Calculated properties

Sc2TeO6 (space group P321) | r²SCANh | volume 11.8 Å³/atom
PtAuSn4 (space group P4/mmm) | DFT (r2SCAN) | permittivity at 633 nm (ε1) -17 | permittivity at 633 nm (ε2) 24
MnNi4Ir (space group Cmmm) | r²SCAN with spin–orbit coupling | orbital moments (spins along b, Mn) 0.079 μB | orbital moments (spins along b, Ir) -0.046 μB
Li4PtRhO6 (space group C2) | r²SCAN shifted to the HSE06 gap | refractive index at long wavelengths 2.54 | electronic permittivity 6.44 | refractive index at 589 nm 2.27 | birefringence at long wavelengths 0.471 | birefringence at 589 nm 0.613 | onset of direct absorption at 1 per μm 1.65 eV